DFT results

MnCu5 intermetallic [Amm2, No. 38] by r²SCAN (remark: not the ground state) -> cell volume V (12 atoms) 144.8 Å³, volume per atom 12.06 Å³
MoS3 [P63] by PET-OMAD-S (machine-learned potential) -> cell volume V (8 atoms) 154.5 Å³, volume per atom 19.32 Å³